First-principles data

We ran r²SCAN+U on monoclinic Nd$_{2}$CoPtO$_{6}$ [P2$_{1}$/c] and found that its volume of the unit cell is 246.0 Å³ and its number of formula units Z is 2. When orthorhombic YNiC$_{2}$ [Amm2] is calculated with revPBE, the volume of the unit cell is 99.60 Å³ and the number of atoms in the cell is 8. When ThCr2Si2-type LaCo$_{2}$Si$_{2}$ is calculated with PBE, the volume of the unit cell is 161.4 Å³ and the number of formula units Z is 2. When Rh5Zn [P4/mmm] is calculated with HSE06, the volume of the unit cell (6 atoms) is 81.11 Å³. When tetragonal W$_{2}$Ag$_{2}$CuAl$_{3}$ [P4mm] is calculated with PBEsol, the volume of the unit cell is 119.8 Å³ and the number of formula units Z is 1. We ran r²SCAN+rVV10 on monoclinic Ho$_{2}$Fe$_{2}$Si$_{2}$C [C2/m] and found that its volume of the unit cell is 213.2 Å³ and its number of formula units Z is 2. We ran PBEsol on tetragonal Ir$_{2}$PbB$_{2}$ [I4/mmm] and found that its volume of the unit cell is 137.3 Å³, its number of atoms in the cell is 10 and its volume per atom is 13.73 Å³. We ran MACE-MPA-0 (machine-learned potential) on orthorhombic Ta$_{4}$Au [Fmmm] and found that its volume of the unit cell is 363.1 Å³, its number of atoms in the cell is 20 and its volume per atom is 18.15 Å³.